Computed values

Within SevenNet-l3i5 (machine-learned potential), Li2RuIn in F-43m is found to have a lowest optical phonon at the zone centre (negative if imaginary) of 151.2 cm⁻¹. Within r2SCAN, Mn3CrS6 in R-3 is found to have a largest atomic moment of 4.01 μB, a magnetisation of 0.96 T, a size of the spin polarisation at Fermi level of 100 % and a lead of parallel spins over the best other order of 5 meV per magnetic atom. Within r2SCAN, Be4Si2O7(OH)2 in Cmc21 is found to have a strongest infrared line of 931 cm-1, a strongest infrared line's intensity of 1166 km/mol, a total infrared intensity of 12822 km/mol and a highest polar longitudinal frequency of 3734 cm-1. Cs2TaAt6 in I4/mmm was studied in r2SCAN+rVV10, where its energy above hull equals 0.0 meV/atom, its density equals 6.95 g/cm³ and its formation energy with spin-orbit coupling equals -0.767 eV/atom. F on Se's site in Ga2GeSe in I-42d (in the growth that favours it most) was studied in r2SCAN with HSE06 band edges (remark: further charges may be stable), where its formation energy with Fermi level at valence band top (charge +1) equals 1.34 eV, its formation energy with Fermi level at valence band top (charge 0) equals 1.94 eV and its formation energy with Fermi level at valence band top (charge -1) equals 2.45 eV. A neutral vacant Sr site in Sr5CaO6 in C2/m (4g site at (0, 0.33, 0), under Sr-rich conditions) was studied in r2SCAN, where its unrelaxed formation energy equals 9.13 eV and its change of net moment equals 1.9 μB. HfNiP in P-6m2 ((0001) in-plane biaxial strain of +1.2%) was studied in PBEsol, where its volume equals 14.3 Å³ per atom. the Mg2CdS3 (010) surface in Cmc21 was studied in r2SCAN+rVV10, where its surface energy equals 0.66 J/m².